First-principles data

r2SCAN gives MgBe25Te26 in P3 (temperature: 300) a mean lattice thermal conductivity with one isotope of each element at 300 K by the Boltzmann equation in r2SCAN of 36.43 W/(m K), a share of the heat-carrying phonons' scattering that is by four-phonon collisions at 300 K by the Boltzmann equation in r2SCAN of 9.0 % and a free path beyond which half of the heat is carried at 300 K by the Boltzmann equation in r2SCAN of 124.9 nm.